Computed values

Within r2SCAN, CaCdVO₃Te (P2₁/m, No. 11) is found to have a unit cell volume (14 atoms) of 284.6 Å³. Within PBEsol, ZrPt₄Sn (F-43m, No. 216) is found to have a volume of the unit cell (24 atoms) of 415.9 Å³. ordered Mg₀.₅Cd₀.₅Te (P-4m2, No. 115) was studied in r2SCAN, where its volume of the unit cell equals 137.9 Å³ and its number of atoms in the cell equals 4. Within r2SCAN, Na2MgTiS4 (Pc) is found to have a unit cell volume of 402.9 Å³, a number of atoms in the cell of 16 and a volume per atom of 25.18 Å³. Ti₂Ga₂SnGe (P4mm, No. 99) was studied in PBEsol, where its unit-cell volume equals 105.5 Å³ and its number of atoms in the cell equals 6. Within rev-vdW-DF2, MgBi₂Te₄ (R-3m, No. 166) is found to have a unit-cell volume (hexagonal axes) of 680.7 Å³, a number of atoms in the cell of 21 and a volume per atom of 32.42 Å³. Within r2SCAN, tantala (Cmmm, No. 65) is found to have a cell volume of 194.0 Å³ and a number of formula units Z of 2. Within SevenNet-l3i5 (machine-learned potential), Cr₅Mo₄Fe (P4/mmm, No. 123) is found to have a cell volume of 131.3 Å³, a number of atoms in the cell of 10 and a volume per atom of 13.13 Å³. Within PBEsol, Y4BiS3 (I4/mmm) is found to have a conventional cell volume (Z = 2) of 369.3 Å³. SrTaGe₃ (P6₃/mmc, No. 194) was studied in r2SCAN, where its conventional cell volume (10 atoms) equals 210.7 Å³. Cs₂PbCdBr₃Cl₃ (Pmmm, No. 47) was studied in PBEsol, where its volume of the unit cell (Z = 1) equals 342.5 Å³ and its volume per atom equals 34.25 Å³. Within r2SCAN, Ce₃Ta₂N₆ (I4/mmm, No. 139) is found to have a volume of the unit cell (22 atoms) of 322.1 Å³ and a volume per atom of 14.64 Å³. Within r2SCAN, Mn₂Al₃ (P4₁32, No. 213) is found to have a unit cell volume of 279.4 Å³ and a number of formula units Z of 4. Ti6Al2PN (C2/m) was studied in PBEsol, where its unit cell volume equals 299.1 Å³ and its number of formula units Z equals 2. MoTi₂NbN₄ (P2/m, No. 10) was studied in PBEsol, where its conventional cell volume equals 77.81 Å³, its number of atoms in the cell equals 8 and its volume per atom equals 9.727 Å³. CsMnW₂O₈ (P-1, No. 2) was studied in PBE+U, where its cell volume (Z = 1) equals 243.2 Å³ and its volume per atom equals 20.27 Å³. Within PBEsol, CaCdPH (R-3m, No. 166) is found to have a unit-cell volume (hexagonal axes) of 436.5 Å³ and a number of atoms in the cell of 24. Within r2SCAN, NaSnSb (R-3m, No. 166) is found to have a unit cell volume (hexagonal axes, Z = 6) of 576.2 Å³. ScPdCuSn (F-43m, No. 216) was studied in BLYP, where its cell volume (Z = 4) equals 293.5 Å³. Within EAM (force field), Ti₄CuAl (P4/mmm, No. 123) is found to have a cell volume V of 100.3 Å³ and a number of atoms in the cell of 6. K2AgYb3S6 (C2/m) was studied in HSE12, where its cell volume V equals 583.7 Å³ and its number of formula units Z equals 2. Within r2SCAN+rVV10, C₄O₄N₄Cl₂ (P2₁/c, No. 14) is found to have a cell volume V of 765.0 Å³, a number of atoms in the cell of 56 and a volume per atom of 13.66 Å³. vacancy-ordered double perovskite Rb2ZrCl6 (Fm-3m) was studied in r2SCAN, where its conventional cell volume (Z = 4) equals 1059 Å³ and its volume per atom equals 29.41 Å³. Within PET-OMAD-S (machine-learned potential), bismuth phosphate (I4₁/a, No. 88) is found to have a unit-cell volume (Z = 4) of 281.0 Å³. yttrium borate (Pnma, No. 62) was studied in PBE, where its cell volume V (Z = 4) equals 219.0 Å³ and its volume per atom equals 10.95 Å³. Li₃Mn₂Sn₂S₈ (P2, No. 3) was studied in r2SCAN, where its cell volume (Z = 1) equals 344.2 Å³. Within r2SCAN+rVV10, CsDyS₂ (P6₃/mmc, No. 194) is found to have a cell volume (8 atoms) of 227.8 Å³. Within SevenNet-0 (machine-learned potential), Y₄PdZn (P4/mmm, No. 123) is found to have a volume of the unit cell (Z = 1) of 156.5 Å³. ZrV₄Mo (F-43m, No. 216) was studied in r2SCAN+rVV10, where its cell volume V (24 atoms) equals 363.9 Å³. Ca2MnIn2As2Te2 (P63/mmc) was studied in r2SCAN+rVV10, where its conventional cell volume equals 488.9 Å³, its number of formula units Z equals 2 and its volume per atom equals 27.16 Å³. Cu4Au4In (Cm) was studied in PET-MAD-S 1.6 (machine-learned potential), where its volume of the conventional unit cell (Z = 2) equals 278.5 Å³. Y2ScPt6Pd3 (C2/m) was studied in HSE06, where its cell volume V (24 atoms) equals 399.9 Å³.